We ran PET-OMat-S (machine-learned potential) on MgAgAs-type TiPtGe and found that its volume of the unit cell is 214.8 Å³ and its number of formula units Z is 4.
When ZrNiAl-type GdPdAl is calculated with PET-OMat-S (machine-learned potential), the unit cell volume is 185.8 Å³ and the number of atoms in the cell is 9.
We ran r2SCAN on orthorhombic ErRuSi (space group #62) and found that its volume of the unit cell (Z = 4) is 208.8 Å³.
When cubic gallium orthoniobate (space group #216) is calculated with optB88-vdW, the unit cell volume (24 atoms) is 619.1 Å³.